First-principles data

Within DFT (PBEsol), orthorhombic V4Mn5Os (Cmmm) is found to have a formation energy referenced to the I4/mmm phases of V2Mn3 and V2Os3 of -11.09 meV atom⁻¹, an isotropic Poisson ratio (VRH) of 0.303, a vL (polycrystal) of 6.673 km/s, a transverse sound velocity vt of the polycrystalline aggregate of 3.548 km/s and a Debye temperature from elastic constants of 519.7 K.